First-principles data

cubic SrTiO3(100) with a FeB-type TiB(001) overlayer by r²SCAN+rVV10 => minimum interfacial distance 1.94 Å, interfacial dipole energy -0.27 eV
ScSbSe3 (space group #11), Sb self-interstitial by r²SCAN+rVV10 with HSE06 band edges (remark: further charges may be stable) => ZPL of the conduction-band-to-defect transition (initial charge state +3) 0.58 eV, lattice relaxation energy for electron capture by the +3 charge state 0.15 eV, mean phonon energy Eph for capture of an electron by the +3 charge state 18 meV, lower bound on the Huang–Rhys factor S for electron capture in charge state +3 8.4, classical electron capture barrier for charge state +3 0.30 eV, emission peak energy for radiative electron capture in charge state +3 0.43 eV